Simulation summary

* NaCaTiCl6 (space group C2/c): r²SCAN+U+rVV10 shifted to the HSE06 gap calculated onset energy in excess of the band gap Eg 0.17 eV, direct-transition absorption onset at α = 10 × 10⁴ cm⁻¹ 4.55 eV, linear absorption coefficient (direct transitions, 589 nm) 0.00 per μm, ideal solar conversion efficiency of a 0.5 micron thick PV cell without phonon-assisted absorption 1.9 %
* NbNiAuAl (space group P4mm): r²SCAN bulk modulus 179 GPa